- GeSbTe₃ in P2₁/m, no. 11, under 0.5 GPa: r2SCAN+rVV10 first-shell Te bond distance (max.) 3.112 Å, (V − V_0)/V_0 -1.397 %